{"formula": "Rb2SeCl6", "sg": "Fm-3m", "xc": "HSEsol", "average electron effective mass [m_e]": 0.52}
{"formula": "V3O4F2", "sg": "Pc", "xc": "r2SCAN+U", "elastic stiffness C46 [GPa]": -2.6}
{"formula": "CaAg2Ga", "sg": "Pnma", "case": "(100) surface plane", "xc": "r2SCAN meta-GGA", "surface energy γ [J/m^2]": 0.95}
{"formula": "Cs3K2AuBi2", "sg": "R-3m", "xc": "r2SCAN+rVV10", "mean Cs Bader volume [Å^3]": 40.9, "mean K Bader volume [Å^3]": 25.0, "mean Au Bader volume [Å^3]": 35.9, "mean Bi Bader volume [Å^3]": 62.7}
{"formula": "Li2CoGeS4", "sg": "Pc", "case": "at 600 K", "xc": "r2SCAN meta-GGA", "lattice thermal conductivity κL in the a direction [W/m-K]": 4.7, "b-axis lattice thermal conductivity [W/m-K]": 4.2, "κL along c [W/m-K]": 4.2}
{"formula": "BaFeAl4", "sg": "Pmma", "xc": "r2SCAN meta-GGA", "n(Ba 5p) per atom summed over filled states": 5.9, "EF-referenced center of mass of the occupied Ba 5p partial DOS [eV]": -13.66, "n(Fe 3d) per atom summed over filled states": 7.0, "EF-referenced center of mass of the occupied Fe 3d partial DOS [eV]": -2.19, "n(Al 3p) per atom summed over filled states": 2.3, "EF-referenced center of mass of the occupied Al 3p partial DOS [eV]": -3.09}
{"formula": "Ca2AlF8", "sg": "C2/m", "xc": "HISS", "calculated E_gap [eV]": 0.00}
{"formula": "NaLiBe2As2", "sg": "P-3m1", "xc": "DFT (PBEsol)", "static dielectric constant κ": 15.8}
{"formula": "BaNi4As2", "sg": "R-3m", "xc": "r2SCAN meta-GGA", "unscreened intraband plasma energy [eV]": 3.73, "lowest bare plasma energy over all polarisations [eV]": 1.35, "lowest plasmon frequency [eV]": 13.27, "localized surface plasmon resonance quality factor −ε1/ε2 at 633 nm": 0.35, "solar absorptance of an opaque sample [%]": 45, "visible light transmission (VLT) through a 10 nm film [%]": 40}
{"formula": "Zr2TiVN4", "sg": "P3m1", "xc": "DFT-LDA", "mean density of states in a window of roughly ±0.2 eV centred on EF [states/eV per atom]": 0.526}
{"formula": "WMoRhPt", "sg": "Pmmm", "xc": "r2SCAN meta-GGA", "nearest-neighbour bond length d(Rh–Pt) [Å]": 2.72, "nearest-neighbour bond length d(W–Mo) [Å]": 2.72}
{"formula": "InZr5S8", "sg": "C2/m", "xc": "r2SCAN meta-GGA", "average In Bader charge [e]": 0.70, "average Zr Bader charge [e]": 1.91, "average S Bader charge [e]": -1.28}
{"formula": "Sr2Bi2O2Te3", "sg": "C2/m", "xc": "r2SCAN+rVV10", "energy spacing of the two uppermost valence bands [eV]": 0.67}
{"formula": "LaScIrO6", "sg": "P-31c", "xc": "r2SCAN meta-GGA", "E_form [eV/atom]": -2.45}
{"formula": "Ba2Ni2Ir", "sg": "R-3m", "xc": "r2SCAN+rVV10", "density ρ [g/cm^3]": 6.73}
{"formula": "CrTiWO6", "sg": "P42nm", "xc": "r2SCAN+U", "cell volume per atom [Å³/atom]": 10.6}
{"formula": "LiMg4Os2H13", "sg": "P63/mmc", "case": "Os_Mg, site 4e at 0 0 0.15, in equilibrium with the phases into which the crystal would decompose", "xc": "r2SCAN with HSE06 band edges", "remark": "further charges may be stable", "energy of formation for net charge -2 with the electron chemical potential at the VBM [eV]": 10.76, "energy of formation for net charge -3 with the electron chemical potential at the VBM [eV]": 14.61, "energy of formation for net charge -4 with the electron chemical potential at the VBM [eV]": 18.34}
{"formula": "PtSi3As2", "sg": "P1", "case": "V_As, site 1a at 0.94 0.56 0.59", "xc": "r2SCAN with HSE06 band edges", "remark": "further charges may be stable", "(-1/0) charge transition level above the VBM [eV]": 0.40, "(-1/0) charge transition level below the CBM [eV]": 0.36}
{"formula": "C3H3F3NNaO3S", "sg": "Pnma", "xc": "HSE06 hybrid DFT", "calculated E_gap [eV]": 7.76}
{"formula": "Zr(PO4)F", "sg": "C2/c", "case": "at 300 K", "xc": "r2SCAN meta-GGA", "median speed of heat-carrying phonons along the lowest-κ direction [km/s]": 1.6, "median phonon lifetime (heat-carrying modes, minimum-κ direction) [ps]": 7.1}
{"formula": "Ba2NiPd3Sn4", "sg": "P-4m2", "xc": "r2SCAN meta-GGA", "width of the hyperbolic region [eV]": 0.00, "interband ε2 averaged over 800–2500 nm": 35}
{"formula": "Bi3Se4(0001) [R-3m] grown on Pd(111) [Fm-3m]", "xc": "r2SCAN+rVV10", "interface separation energy [J/m^2]": 2.02, "shortest nearest-neighbor distance across the interface [Å]": 2.47, "contact potential Vc [eV]": -0.889}
{"formula": "Bi2TeSI2", "sg": "Pm", "xc": "r2SCAN+rVV10", "zz component of the Te electric-field-gradient tensor in its principal axis system [×10²¹ V/m²]": -8.90, "tellurium electric field gradient (EFG) asymmetry parameter": 0.87, "zz component of the S electric-field-gradient tensor in its principal axis system [×10²¹ V/m²]": -4.05, "sulfur electric field gradient (EFG) asymmetry parameter": 0.57, "size of the S NMR quadrupolar coupling CQ [MHz]": 6.79, "highest nuclear quadrupole resonance frequency of sulfur [MHz]": 3.58}
{"formula": "wurtzite cadmium(II) selenide", "case": "+4.5% shear strain between [0001] and [11-20]", "expt.": "unstrained CdSe (P63mc): band gap 1.7 eV (bulk)", "xc": "rev-vdW-DF2", "calculated E_gap [eV]": 0.39}
{"formula": "Cs2HgNp3S8", "sg": "R3m", "xc": "r2SCAN+rVV10", "nearest-neighbour bond length d(Np–S) [Å]": 2.60, "nearest-neighbour bond length d(Hg–S) [Å]": 3.25, "nearest-neighbour bond length d(Cs–S) [Å]": 3.37}
{"formula": "Ba2CaF8", "sg": "Cm", "xc": "r2SCAN meta-GGA", "pressure derivative of the band gap [meV/GPa]": -41.0, "calculated hydrostatic deformation potential of the gap (dE_g/dlnV) [eV]": 2.22, "calculated derivative of the smallest direct gap with respect to ln V [eV]": 2.12, "d ln M/d ln V": 0.00, "incompressibility K [GPa]": 54.2}
{"formula": "Nb3Mo5", "sg": "Im-3m", "xc": "r2SCAN meta-GGA", "absorption cross section per unit volume of a small sphere in water from 400 to 700 nm [μm²/μm³]": 11, "absorption cross section per unit volume of a small sphere in water from 700 to 1350 nm [μm²/μm³]": 3.8}
{"formula": "CaAgSb", "sg": "P63mc", "case": "(11-20) surface plane, terminated by CaAgSb over CaAgSb, from the bulk band edges", "xc": "r2SCAN+rVV10", "surface electron affinity [eV]": 3.25}
{"formula": "Mg3RhPt2", "sg": "P-3m1", "xc": "r2SCAN meta-GGA", "a-axis lattice constant [Å]": 4.404, "lattice parameter c [Å]": 10.78, "density ρ [g/cm^3]": 10.38, "mean NN distance [Å]": 2.680, "shortest nearest-neighbor distance [Å]": 2.669}
{"formula": "K6PuBr8", "sg": "R-3", "xc": "r2SCAN+rVV10", "cell volume per atom [Å³/atom]": 34.6}
{"formula": "Ca2Pd3O8", "sg": "C2/m", "xc": "r2SCAN+U", "bulk modulus [GPa]": 129}
{"formula": "AgMg2InSe4", "sg": "Cm", "xc": "HSE06 hybrid DFT", "calculated minimum vertical gap between the valence and conduction bands [eV]": 1.13}